Computed values

| crystal | space group | method | result |
|---|---|---|---|
| CuBaF$_{4}$ | Cmc2$_{1}$ | GGA-PBEsol | unit-cell volume (24 atoms) 336.9 Å³; volume per atom 14.04 Å³ |
| t-FeLiO$_{2}$ | Pna2$_{1}$ | r²SCAN+U | unit-cell volume 176.6 Å³; number of atoms in the cell 16; volume per atom 11.04 Å³ |
| Mn$_{2}$Ge | P4/nmm | r²SCAN | unit cell volume 88.38 Å³; number of atoms in the cell 6 |
| Pd2CoNiSn2Si2 | Pm | GGA-PBE | volume of the unit cell (Z = 1) 130.5 Å³ |
| AlAuTe$_{2}$ | Ibam | r²SCAN+rVV10 | volume of the conventional unit cell 468.2 Å³; number of formula units Z 4; volume per atom 29.26 Å³ |
| Sn$_{2}$CuPd$_{3}$Sb$_{6}$ | R$\bar{3}$ | MACE-MPA-0 (machine-learned potential) | volume of the conventional unit cell (hexagonal axes, 36 atoms) 846.8 Å³ |
| In$_{2}$Zn$_{2}$MgSr | P$\bar{3}$m1 | r²SCAN+SOC | cell volume V (Z = 1) 142.0 Å³ |
| Ni$_{2}$BaP$_{3}$ | P2$_{1}$/c | GGA-PBEsol | unit cell volume 461.2 Å³; number of atoms in the cell 24 |
| Al$_{3}$Ni$_{4}$W | I4/mmm | GGA-PBEsol | conventional cell volume (Z = 2) 196.2 Å³ |
| CeCo4B4 | P42/nmc | GGA-PBE | cell volume V 178.7 Å³; number of formula units Z 2 |
| tetragonal TcCsO$_{4}$ | - | GGA-PBEsol | conventional cell volume 499.4 Å³; number of formula units Z 4 |
| Al$_{2}$Ni$_{3}$PdZr$_{2}$ | P3m1 | r²SCAN | volume of the unit cell (8 atoms) 121.2 Å³ |
| Cs2SrSn2Se4 | C2/m | SG4 | unit cell volume 611.9 Å³; number of formula units Z 2 |
| TaLu$_{3}$O$_{7}$ | C222$_{1}$ | PET-OMAD-S (machine-learned potential) | cell volume V (44 atoms) 568.1 Å³ |
| MnRhPtZn | P4mm | GGA-PBEsol | unit cell volume (Z = 1) 54.32 Å³ |
| AuCaSi | Imm2 | r²SCAN | cell volume (12 atoms) 240.4 Å³; volume per atom 20.03 Å³ |
| Fe2AuAl | I4/mmm | r²SCAN | volume of the unit cell 110.6 Å³; number of formula units Z 2; volume per atom 13.83 Å³ |
| MoO$_{3}$ | P6$_{3}$ | HSE | unit-cell volume 98.29 Å³; number of formula units Z 2 |
| UOICl | R3m | r²SCAN+rVV10 | unit cell volume (hexagonal axes, Z = 3) 296.0 Å³ |
| SnHf$_{3}$O$_{8}$ | Immm | GGA-PBEsol | volume of the conventional unit cell (Z = 2) 298.4 Å³; volume per atom 12.43 Å³ |
| pyrochlore Lu2Ge2O7 | Fd-3m | r²SCAN | unit cell volume 945.1 Å³; number of formula units Z 8 |
| In$_{2}$Ni$_{4}$Y$_{2}$La | C2/m | r²SCAN | unit cell volume (Z = 2) 360.9 Å³; volume per atom 20.05 Å³ |
| CaB$_{2}$O$_{4}$ | P2$_{1}$ | r²SCAN | unit cell volume (28 atoms) 250.9 Å³ |
| Rh$_{7}$Li$_{7}$B$_{4}$ | Cmmm | r²SCAN | cell volume V (36 atoms) 443.5 Å³ |
| Hf2ZrTi2O10 | R3m | GGA-PBEsol | conventional cell volume (hexagonal axes) 452.1 Å³; number of atoms in the cell 45 |
| Ag$_{3}$Pd$_{2}$ | R$\bar{3}$m | r²SCAN | cell volume V (hexagonal axes) 242.9 Å³; number of formula units Z 3 |
| In$_{5}$N$_{4}$ | R3m | r²SCAN+rVV10 | unit-cell volume (hexagonal axes, 54 atoms) 907.2 Å³; volume per atom 16.80 Å³ |
| ReCs$_{2}$F$_{7}$ | C2/c | r²SCAN | unit cell volume 740.8 Å³; number of formula units Z 4 |
| Cu$_{4}$Ti$_{2}$ZrHfSi$_{8}$ | I4mm | GGA-PBEsol | cell volume 453.2 Å³; number of formula units Z 2; volume per atom 14.16 Å³ |
| Fe2TiSi | Fm-3m | r²SCAN+rVV10 | unit cell volume 178.7 Å³; number of atoms in the cell 16 |
| PtIrSi | F$\bar{4}$3m | PET-OMAD-S (machine-learned potential) | unit cell volume (Z = 4) 176.9 Å³; volume per atom 14.74 Å³ |
| WRb$_{2}$Br$_{6}$ | Fm$\bar{3}$m | PET-OMat-S (machine-learned potential) | unit cell volume 1267 Å³; number of atoms in the cell 36 |